Calculations on an Al0.1875Ga0.8125As0.625P0.375/InAlP (56.25% In) heterostructure, pseudomorphic on GaAs(001) with HSE06 + spin-orbit coupling yield an electron barrier from Al0.1875Ga0.8125As0.625P0.375 into In0.5625Al0.4375P of -0.0890 eV, a hole barrier from Al0.1875Ga0.8125As0.625P0.375 into In0.5625Al0.4375P of 0.472 eV, a theoretical band gap of Al0.1875Ga0.8125As0.625P0.375 of 1.82 eV and a theoretical band gap of In0.5625Al0.4375P of 2.20 eV.
With HSE06 + spin-orbit coupling, we obtain for a GaPSb (87.5% Sb)/CdSSe (37.5% Se) heterostructure, pseudomorphic on InP(110) (remark: this method failed a lab check: barrier for electrons) an electron barrier from GaP0.125Sb0.875 into CdS0.625Se0.375 of -0.681 eV.
With HSE06 + spin-orbit coupling, we obtain for an InAsSb (50% Sb)/InAlSb (56.25% In) heterostructure, pseudomorphic on In0.5625Al0.4375Sb(001) (remark: a layer has next to no gap) an electron barrier from InAs0.5Sb0.5 into In0.5625Al0.4375Sb of 0.902 eV, a hole barrier from InAs0.5Sb0.5 into In0.5625Al0.4375Sb of -0.014 eV, a theoretical band gap of InAs0.5Sb0.5 of -0.005 eV and a theoretical band gap of In0.5625Al0.4375Sb of 0.883 eV.
With HSE06 + spin-orbit coupling, we obtain for an In0.9375Ga0.0625As0.625Sb0.375/InAs heterostructure, pseudomorphic on GaSb(001) (remark: a layer has next to no gap) an electron barrier from In0.9375Ga0.0625As0.625Sb0.375 into InAs of -0.147 eV, a hole barrier from In0.9375Ga0.0625As0.625Sb0.375 into InAs of 0.393 eV, a theoretical band gap of In0.9375Ga0.0625As0.625Sb0.375 of 0.016 eV and a theoretical band gap of InAs of 0.263 eV.
Calculations on an AgNbO3/BaHf0.5Ti0.5O3 heterostructure, pseudomorphic on KNbO3(001) with a dielectric-dependent hybrid + spin-orbit coupling (remark: this method failed a lab check: barrier for electrons) yield an electron barrier from AgNbO3 into BaHf0.5Ti0.5O3 of 1.109 eV.
Calculations on an AlGaN (18.75% Al)/InGaN (12.5% In) heterostructure, pseudomorphic on Al0.1875Ga0.8125N(10−10) with HSE06 + spin-orbit coupling yield an electron barrier from Al0.1875Ga0.8125N into In0.125Ga0.875N of -0.507 eV, a theoretical band gap of Al0.1875Ga0.8125N of 3.62 eV and a theoretical band gap of In0.125Ga0.875N of 2.83 eV.
Calculations on In0.5625Ga0.4375As0.0625P0.75Sb0.1875/In0.9375Al0.0625As on InP(001) with HSE06 + spin-orbit coupling yield an electron barrier from In0.5625Ga0.4375As0.0625P0.75Sb0.1875 into In0.9375Al0.0625As of -0.435 eV, a hole barrier from In0.5625Ga0.4375As0.0625P0.75Sb0.1875 into In0.9375Al0.0625As of -0.116 eV, a theoretical band gap of In0.5625Ga0.4375As0.0625P0.75Sb0.1875 of 1.02 eV and a theoretical band gap of In0.9375Al0.0625As of 0.465 eV.
With HSE06 + spin-orbit coupling, we obtain for In0.875Al0.125As0.9375P0.0625/ZnS0.0625Se0.4375Te0.5 on InP(110) (remark: this method failed a lab check: barrier for electrons) an electron barrier from In0.875Al0.125As0.9375P0.0625 into ZnS0.0625Se0.4375Te0.5 of 0.740 eV.
Calculations on β-Al0.25In0.25Ga1.5O3/β-Ga2O3 on β-Al0.25In0.25Ga1.5O3(−201) with a dielectric-dependent hybrid + spin-orbit coupling yield an electron barrier from β-Al0.25In0.25Ga1.5O3 into β-Ga2O3 of -0.134 eV, a theoretical band gap of β-Al0.25In0.25Ga1.5O3 of 4.95 eV and a theoretical band gap of β-Ga2O3 of 4.89 eV.
With HSE06 + spin-orbit coupling, we obtain for an AlAs/AlAsP (81.25% P) heterostructure, pseudomorphic on GaAs(001) an electron barrier from AlAs into AlAs0.1875P0.8125 of -0.390 eV, a hole barrier from AlAs into AlAs0.1875P0.8125 of 0.273 eV, a theoretical band gap of AlAs of 1.971 eV and a theoretical band gap of AlAs0.1875P0.8125 of 1.854 eV.
With HSE06 + spin-orbit coupling, we obtain for a ZnMgS (25% Zn)/ZnSSe (37.5% Se) heterostructure, pseudomorphic on Zn0.6875Cd0.3125S(001) an electron barrier from Zn0.25Mg0.75S into ZnS0.625Se0.375 of -0.226 eV, a hole barrier from Zn0.25Mg0.75S into ZnS0.625Se0.375 of -1.10 eV, a theoretical band gap of Zn0.25Mg0.75S of 4.14 eV and a theoretical band gap of ZnS0.625Se0.375 of 2.81 eV.
With HSE06 + spin-orbit coupling, we obtain for an InAsSb (25% Sb)/GaAsSb (87.5% Sb) heterostructure, pseudomorphic on InAs(001) an electron barrier from InAs0.75Sb0.25 into GaAs0.125Sb0.875 of 0.677 eV, a hole barrier from InAs0.75Sb0.25 into GaAs0.125Sb0.875 of -0.253 eV, a theoretical band gap of InAs0.75Sb0.25 of 0.063 eV and a theoretical band gap of GaAs0.125Sb0.875 of 0.487 eV.
With HSE06 + spin-orbit coupling, we obtain for an In0.625Al0.0625Ga0.3125P/InAlP (62.5% In) heterostructure, pseudomorphic on GaAs(001) an electron barrier from In0.625Al0.0625Ga0.3125P into In0.625Al0.375P of 0.202 eV, a hole barrier from In0.625Al0.0625Ga0.3125P into In0.625Al0.375P of 0.145 eV, a theoretical band gap of In0.625Al0.0625Ga0.3125P of 1.84 eV and a theoretical band gap of In0.625Al0.375P of 2.19 eV.
With HSE06 + spin-orbit coupling, we obtain for an AlP/GaAs heterostructure, pseudomorphic on In0.25Al0.75P(001) an electron barrier from AlP into GaAs of 0.440 eV, a hole barrier from AlP into GaAs of -1.10 eV, a theoretical band gap of AlP of 2.04 eV and a theoretical band gap of GaAs of 1.39 eV.
Calculations on an In0.3125Al0.6875As0.1875Sb0.8125/AlGaSb (43.75% Al) heterostructure, pseudomorphic on GaSb(001) with HSE06 + spin-orbit coupling yield an electron barrier from In0.3125Al0.6875As0.1875Sb0.8125 into Al0.4375Ga0.5625Sb of -0.070 eV, a hole barrier from In0.3125Al0.6875As0.1875Sb0.8125 into Al0.4375Ga0.5625Sb of -0.139 eV, a theoretical band gap of In0.3125Al0.6875As0.1875Sb0.8125 of 1.328 eV and a theoretical band gap of Al0.4375Ga0.5625Sb of 1.120 eV.
With HSE06 + spin-orbit coupling, we obtain for Si0.5Ge0.5/Si0.75Ge0.25 on Si(110) an electron barrier from Si0.5Ge0.5 into Si0.75Ge0.25 of -0.050 eV, a hole barrier from Si0.5Ge0.5 into Si0.75Ge0.25 of 0.263 eV, a theoretical band gap of Si0.5Ge0.5 of 0.693 eV and a theoretical band gap of Si0.75Ge0.25 of 0.907 eV.